Calculated properties

Task: estimate the DFT-r2SCAN result for LaIrAs2 [Cmcm].
Answer: calculated E$_g$^SOC 0.00 eV

Task: estimate the DFT-r2SCAN result for Y$_2$Pd$_2$In [P4/mbm].
Answer: mean Y Bader volume 15.6 Å3, mean Pd Bader volume 25.3 Å3 and mean In Bader volume 28.1 Å3

Q: What does SevenNet-l3i5 (machine-learned potential) give for Al3GaGeO8 [Cm]?
A: The volume is 10.6 Å³ per atom.

Task: estimate the DFT-PBEsol result for Sn$_3$PtS$_7$Te [R3m].
Answer: softest optical mode frequency at q = 0 (negative if unstable) 57.68 cm^-1

Q: What does DFT-r2SCAN give for Cu$_2$InAlS$_4$ [I$\bar{4}$] (remark: signs depend on the cell's orientation)?
A: The NLO coefficient d31 is -15.4 pm/V and the NLO coefficient d14 is 2.22 pm/V.

Task: estimate the r2SCAN+U result for Ti$_3$Sn$_2$V(PO$_4$)$_6$ [R3].
Answer: volume 13.3 Å³ per atom

Task: estimate the r2SCAN+U shifted to the HSE06 gap result for NbVF$_6$ [P$\bar{1}$].
Answer: index of refraction at 589 nm along a principal axis tilted 16° from b 1.66, n(589 nm) at 55° from c 1.94 and n(589 nm) at 39° from c 2.18

Q: What does r2SCAN+rVV10 give for Y$_8$GeP$_3$Te$_4$ [R$\bar{3}$m]?
A: The wavelength of the reflectance dip is 520 nm and the dip reflectance is 27 %.

Q: What does EV93 give for La$_4$Bi$_2$AsTe [P2/m]?
A: The average DOS within approximately ±0.4 eV of the Fermi level is 0.380 states/eV per atom.

Q: What does DFT-HSE06 give for ZnBeSi2N4 [I-4]?
A: The optical dielectric constant is 4.49, the refractive index n is 2.12, the birefringence is 0.001, the sub-gap reflectivity R is 0.129 and the electronic part of the polarisability (α$_{el}$) is 9.52 Å³ per formula unit.

Task: estimate the r2SCAN+rVV10 result for La$_3$IrC$_4$ [C2/m].
Answer: bulk modulus B 105 GPa

Q: What does r2SCAN+rVV10 give for trigonal cadmium metaarsenate (10$\bar{1}$2)/tetragonal thorium oxytelluride (001)?
A: The work of separation (WoS) is 0.50 J/m2, the shortest interfacial contact distance is 2.37 angstrom and the dipole-induced potential shift at the interface is 0.19 eV.

Task: estimate the r2SCAN+rVV10 result for tetragonal NbGa$_3$ (112)/rhombohedral GST124 (0001).
Answer: shortest interfacial contact distance 2.83 angstrom

Task: estimate the r2SCAN+rVV10 result for Li$_2$Ga$_2$Te$_3$Se [C2].
Answer: m$_e$* (15° from [10$\bar{1}$]) 0.38 m0, m$_e$* (27° from [101]) 0.69 m0 and m$_e$* along b 0.78 m0

Q: What does r2SCAN+rVV10 give for tetragonal Nb$_4$O$_5$ (100)/cubic gallium phosphide (110)?
A: The shortest interfacial contact distance is 1.93 angstrom and the dipole-induced potential shift at the interface is -0.41 eV.

Task: estimate the r2SCAN+U+rVV10 result for KCoFe$_2$Cl$_8$ [P1].
Answer: site-projected magnetic moment of Co -2.62 Bohr magnetons

Task: estimate the DFT-r2SCAN result for Co$_4$NiPt$_3$ [Immm].
Answer: mean Bader effective charge Q$_B$ of Co 0.38 e, mean Bader effective charge Q$_B$ of Ni 0.36 e and mean Bader effective charge Q$_B$ of Pt -0.63 e

Q: What does DFT-r2SCAN give for H6 Mn1 Na2 Rb1 [P21/c, No. 14]?
A: The volume is 12.8 Å³ per atom.

Q: What does DFT-HSE06 give for Y2Pd3ZnSi4 [P-4m2] (-1% biaxial strain in the (001) plane)?
A: The volume is 17.0 Å³ per atom.

Q: What does DFT-r2SCAN give for Y$_2$Co$_2$IrB$_6$ [Cmmm]?
A: The shortest B–B distance is 1.73 angstrom, the Co–B nearest-neighbor distance is 2.15 angstrom, the Ir–B nearest-neighbor distance is 2.26 angstrom and the Y–B nearest-neighbor distance is 2.73 angstrom.

Task: estimate the r2SCAN+rVV10 result for Ag$_2$In$_2$TeS$_3$ [C2] (T = 300 K).
Answer: lattice thermal conductivity κ$_L$ in the a direction 0.68 W/m·K, b-direction phonon thermal conductivity k$_{ph}$ 0.49 W/m·K and lattice part of the thermal conductivity along c 0.65 W/m·K

Q: What does r2SCAN+rVV10 give for CdPaCl$_6$ [R$\bar{3}$]?
A: The conduction-band effective mass is 3.70 m0.

Q: What does r2SCAN+rVV10 give for cubic gallium phosphide (110)/orthorhombic barium titanate (010)?
A: The work of separation (WoS) is 1.24 J/m2, the shortest interfacial contact distance is 1.97 angstrom and the dipole-induced potential shift at the interface is 2.12 eV.

Task: estimate the DFT-r2SCAN result for Sc3InAlN5 [R3m].
Answer: lattice parameter along the a axis 3.162 angstrom, lattice parameter c 38.36 angstrom, crystal density 5.199 g/cc, average nearest-neighbor distance 2.210 angstrom, distance from scandium to the closest atom in its first coordination shell 2.223 angstrom and longest Sc–neighbour distance in the first coordination sphere 2.248 angstrom